First-principles data

With r2SCAN+rVV10, we obtain for glassy NbGaTaOx (Nb:Ga:Ta = 71:19:10) (remark: a learned potential made the glass) a mass density ρm of 4.850 g/cm³, an E-modulus of 77.731 GPa, an average cation coordination of 5.489, an average bond distance of 1.959 angstrom and a formation energy E_f of -2.739 eV/atom.
Calculations on Cr2ZnGe (space group P21) (no spin) with r²SCAN yield a mass per unit volume of 7.87 g/cm³, a cohesive energy Ec of 2.78 eV/atom and a N(EF) of 0.54 per eV per atom.
Calculations on Sr3MnTiO7 (space group I4mm) with r²SCAN yield a mass per unit volume of 5.30 g/cm³, a signed distance to the hull of all other phases (positive above) of 11 meV/atom and a cohesive energy Ec of 5.81 eV/atom.
With r²SCAN, we obtain for Sn3Se2Te (space group P2/m) a mass per unit volume of 6.132 g/cm³, an average nearest-neighbor distance ⟨dNN⟩ of 3.042 angstrom, a lattice constant a of 7.518 angstrom, a lattice parameter b of 4.344 angstrom, a c-axis lattice parameter of 10.64 angstrom and a β (conventional cell) of 90.08 °.
With r²SCAN, we obtain for Ga2SiO4 (space group P63) (NSP calculation) a mass per unit volume of 3.70 g/cm³ and a cohesive energy Ec of 5.20 eV/atom.
Calculations on CeFe4Al8 (space group I4/mmm) with r²SCAN yield a mass per unit volume of 4.99 g/cm³.
Calculations on SrMg2Ag4 (space group I4/mmm) with GGA-PBEsol yield a mass per unit volume of 6.53 g/cm³, a signed distance to the hull of all other phases (positive above) of 16 meV/atom and a N(EF) of 0.38 per eV per atom.
Calculations on Au2IrWSe6 (space group P21) with r2SCAN+rVV10 yield a mass per unit volume of 8.99 g/cm³, a signed distance to the hull of all other phases (positive above) of 131 meV/atom and a cohesive energy Ec of 4.21 eV/atom.
Calculations on glassy Ge–Sb–Te (42 at.% Ge, 21 at.% Sb and 37 at.% Te) with r2SCAN+rVV10 (remark: a learned potential made the glass) yield a mass density ρm of 5.710 g/cm³, an E-modulus of 34.321 GPa, a mean coordination of 3.137, an average bond distance of 2.699 angstrom and a formation energy E_f of 0.089 eV/atom.
With r2SCAN+rVV10, we obtain for In5Bi2Te (space group Cm) a mass per unit volume of 7.99 g/cm³, a signed distance to the hull of all other phases (positive above) of 46 meV/atom, a cohesive energy Ec of 2.67 eV/atom and a N(EF) of 0.43 per eV per atom.
Calculations on Zr3Se4Te2 (space group P-3m1) with r2SCAN+rVV10 yield a mass per unit volume of 5.687 g/cm³, an average nearest-neighbor distance ⟨dNN⟩ of 2.737 angstrom, a lattice constant a of 3.850 angstrom, a c-axis lattice parameter of 19.21 angstrom and an average Zr-site bond length (6 nearest neighbors) of 2.763 angstrom.
Experimentally, NaGaO2 (β-NaFeO2 type, Pna21) has a density of 3.91 g/cm³. Calculations on NaGaO2 (space group R-3m) with GGA-PBEsol yield a mass per unit volume of 4.189 g/cm³, an average nearest-neighbor distance ⟨dNN⟩ of 2.042 angstrom, a lattice constant a of 3.027 angstrom and a mean nearest-neighbour (NN) distance of sodium for a coordination number of 2 of 2.096 angstrom.
Calculations on FePt2 (space group I4/mmm) with r²SCAN yield a mass per unit volume of 17.18 g/cm³, a signed distance to the hull of all other phases (positive above) of 5 meV/atom, a cohesive energy Ec of 5.65 eV/atom and a N(EF) of 0.57 per eV per atom.
With r²SCAN, we obtain for LiBaPO4 (space group P63) a mass per unit volume of 4.03 g/cm³, a signed distance to the hull of all other phases (positive above) of 8 meV/atom and a cohesive energy Ec of 5.55 eV/atom.
In experiments on BaCu2GeS4 (trigonal), the density is 4.43 g/cm³ (from lattice parameters, X-ray). Calculations on BaCu2GeS4 (space group I222) with r²SCAN yield a mass per unit volume of 4.20 g/cm³.
With r2SCAN+rVV10, we obtain for Sn2WS5Se (space group P3m1) a mass per unit volume of 5.583 g/cm³, an average nearest-neighbor distance ⟨dNN⟩ of 2.532 angstrom, a lattice constant a of 3.562 angstrom, a c-axis lattice parameter of 17.88 angstrom and an average W-site bond length (6 nearest neighbors) of 2.473 angstrom.